DFT results

Q: What does r2SCAN+U give for SrAg2CuF6 [P21/c]?
A: The V$_{zz}$(Ag) is 5.43 ×10²¹ V/m², the asymmetry parameter of the electric field gradient at Ag is 0.63, the V$_{zz}$(Sr) is 4.66 ×10²¹ V/m², the asymmetry parameter of the electric field gradient at Sr is 0.50, the magnitude of C$_Q$(Sr) is 34.3 MHz and the maximum strontium nuclear quadrupole resonance (NQR) frequency is 5.61 MHz.

Task: estimate the r2SCAN meta-GGA result for OsB2 [P63/mmc].
Answer: V$_{zz}$(B) -0.42 ×10²¹ V/m², asymmetry parameter of the electric field gradient at B 0.00, magnitude of C$_Q$(B) 0.414 MHz and maximum boron nuclear quadrupole resonance (NQR) frequency 0.207 MHz

Q: What does r2SCAN meta-GGA give for Hf$_2$TiZn$_3$ [P4/mmm, #123]?
A: The V$_{zz}$(Hf) is 0.32 ×10²¹ V/m², the asymmetry parameter of the electric field gradient at Hf is 0.00, the magnitude of C$_Q$(Hf) is 26.2 MHz, the maximum hafnium nuclear quadrupole resonance (NQR) frequency is 5.61 MHz, the V$_{zz}$(Ti) is -0.32 ×10²¹ V/m² and the asymmetry parameter of the electric field gradient at Ti is 0.00.

Task: estimate the r2SCAN meta-GGA result for NiRuSi$_2$Y [I$\bar{4}$m2, #119].
Answer: V$_{zz}$(Y) -2.92 ×10²¹ V/m², asymmetry parameter of the electric field gradient at Y 0.00, V$_{zz}$(Ni) -1.53 ×10²¹ V/m², asymmetry parameter of the electric field gradient at Ni 0.00, magnitude of C$_Q$(Ni) 6.00 MHz and maximum nickel nuclear quadrupole resonance (NQR) frequency 3.00 MHz

Task: estimate the r2SCAN meta-GGA result for HfZr$_8$ [P6/mmm, #191].
Answer: V$_{zz}$(Hf) -6.06 ×10²¹ V/m², asymmetry parameter of the electric field gradient at Hf 0.00, magnitude of C$_Q$(Hf) 493 MHz and maximum hafnium nuclear quadrupole resonance (NQR) frequency 106 MHz

Task: estimate the r2SCAN+rVV10 result for RbNb4Br11 [Pmma].
Answer: V$_{zz}$(Rb) 0.60 ×10²¹ V/m², asymmetry parameter of the electric field gradient at Rb 0.81, magnitude of C$_Q$(Rb) 1.94 MHz and maximum rubidium nuclear quadrupole resonance (NQR) frequency 1.07 MHz

Task: estimate the r2SCAN+U result for HgNi$_2$O$_6$Te [R3, #146].
Answer: V$_{zz}$(Te) 2.72 ×10²¹ V/m² and asymmetry parameter of the electric field gradient at Te 0.00

Task: estimate the r2SCAN meta-GGA result for Au$_2$Ba$_6$ORh [P2$_1$/c, #14].
Answer: V$_{zz}$(Rh) -1.77 ×10²¹ V/m², asymmetry parameter of the electric field gradient at Rh 0.54, V$_{zz}$(O) 1.29 ×10²¹ V/m², asymmetry parameter of the electric field gradient at O 0.42, magnitude of C$_Q$(O) 0.797 MHz and maximum oxygen nuclear quadrupole resonance (NQR) frequency 0.231 MHz

Q: What does r2SCAN meta-GGA give for AlNbPdTi [P4mm, #99]?
A: The V$_{zz}$(Ti) is -1.75 ×10²¹ V/m², the asymmetry parameter of the electric field gradient at Ti is 0.66, the magnitude of C$_Q$(Ti) is 10.4 MHz, the maximum titanium nuclear quadrupole resonance (NQR) frequency is 2.14 MHz, the V$_{zz}$(Nb) is 1.61 ×10²¹ V/m² and the asymmetry parameter of the electric field gradient at Nb is 0.30.

Task: estimate the r2SCAN+rVV10 result for AgAs$_2$PbS$_5$Tl [P$\bar{1}$, #2].
Answer: V$_{zz}$(Tl) -12.7 ×10²¹ V/m², asymmetry parameter of the electric field gradient at Tl 0.84, V$_{zz}$(Ag) 9.27 ×10²¹ V/m², asymmetry parameter of the electric field gradient at Ag 0.45, V$_{zz}$(Pb) -9.11 ×10²¹ V/m² and asymmetry parameter of the electric field gradient at Pb 0.48

Task: estimate the r2SCAN meta-GGA result for N$_2$SY$_3$ [P6$_3$/mmc, #194].
Answer: V$_{zz}$(N) 0.42 ×10²¹ V/m², asymmetry parameter of the electric field gradient at N 0.00, magnitude of C$_Q$(N) 0.210 MHz, maximum nitrogen nuclear quadrupole resonance (NQR) frequency 0.157 MHz, V$_{zz}$(S) 2.93 ×10²¹ V/m² and asymmetry parameter of the electric field gradient at S 0.00

Q: What does r2SCAN+rVV10 give for Ag$_2$Cl$_6$F [C2/c, #15]?
A: The V$_{zz}$(Ag) is -5.72 ×10²¹ V/m², the asymmetry parameter of the electric field gradient at Ag is 0.54, the V$_{zz}$(F) is 22.9 ×10²¹ V/m² and the asymmetry parameter of the electric field gradient at F is 0.21.

Q: What does r2SCAN+rVV10 give for Au$_3$Br$_4$ClRb$_8$ [R$\bar{3}$m, #166]?
A: The V$_{zz}$(Cl) is 0.092 ×10²¹ V/m², the asymmetry parameter of the electric field gradient at Cl is 0.00, the magnitude of C$_Q$(Cl) is 0.181 MHz and the maximum chlorine nuclear quadrupole resonance (NQR) frequency is 0.091 MHz.

Task: estimate the r2SCAN meta-GGA result for Ca3Ta3WN8 [R-3m].
Answer: V$_{zz}$(Ca) -3.31 ×10²¹ V/m², asymmetry parameter of the electric field gradient at Ca 0.23, magnitude of C$_Q$(Ca) 3.26 MHz, maximum calcium nuclear quadrupole resonance (NQR) frequency 0.696 MHz, V$_{zz}$(Ta) -3.92 ×10²¹ V/m² and asymmetry parameter of the electric field gradient at Ta 0.15

Q: What does r2SCAN meta-GGA give for Ge$_2$Mn$_2$Zr [I4/mmm, #139]?
A: The V$_{zz}$(Zr) is -2.46 ×10²¹ V/m², the asymmetry parameter of the electric field gradient at Zr is 0.00, the magnitude of C$_Q$(Zr) is 10.5 MHz, the maximum zirconium nuclear quadrupole resonance (NQR) frequency is 3.14 MHz, the V$_{zz}$(Mn) is 3.20 ×10²¹ V/m² and the asymmetry parameter of the electric field gradient at Mn is 0.00.

Q: What does r2SCAN+rVV10 give for Br$_5$CdRbSr [C2/c, #15]?
A: The V$_{zz}$(Rb) is 3.84 ×10²¹ V/m², the asymmetry parameter of the electric field gradient at Rb is 0.15, the magnitude of C$_Q$(Rb) is 12.4 MHz, the maximum rubidium nuclear quadrupole resonance (NQR) frequency is 6.22 MHz, the V$_{zz}$(Sr) is -5.54 ×10²¹ V/m² and the asymmetry parameter of the electric field gradient at Sr is 0.05.